cubic CaYHg2 in Fm-3m was studied in r2SCAN with the coupling to phonons, where its r2SCAN Sommerfeld coefficient equals 7.30 mJ/(mol K²).
Within PBE, antifluorite Na2Te (-3% strain applied along the [001] axis) is found to have a ΔE vs. the undeformed cell of 2.845 meV per atom and an applied uniaxial stress (σ > 0 for tension) of -0.801 GPa.
Within PBEsol, B3 ZnO (+2.25% biaxial strain parallel to (001), zero out-of-plane strain) is found to have a ΔE vs. the undeformed cell of 8.927 meV per atom.
Within PBE, the (10-10) facet of hexagonal CuTiSn in P6_3mc (7.7 Å thin film) is found to have a computed E_gap of 0.0 eV.
U2Mn3Si in P63/mmc was studied in r2SCAN, where its largest site-resolved magnetic moment equals 2.60 Bohr magnetons, its saturation magnetisation μ_0M_s equals 0.33 T and its Fermi-level spin polarization magnitude equals 45 %.
Within r2SCAN, PdPtGe in I-4m2 is found to have an average volume per atom of 16 A^3/atom.
orthorhombic AgGaTeSe in Pna2_1 was studied in r2SCAN+rVV10, where its hole effective mass in the heaviest direction equals 1.20 m0, its energy separation to the next band at the valence band maximum equals 0.17 eV, its minimum CB to CB+1 separation ΔE_min around the CBM equals 0.69 eV, its smallest energy separation to the next band among states near the valence band maximum equals 0.09 eV, its energy separation between the CBM and the opposite-spin conduction band edge equals 0.00 eV and its magnitude of the exchange splitting of the valence band edge equals 0.00 eV.
Within GW (G0W0 from PBE), tetragonal PbTiO3 in P4mm (+2.4% strain applied along the [110] axis) is found to have a computed E_gap of 3.3 eV.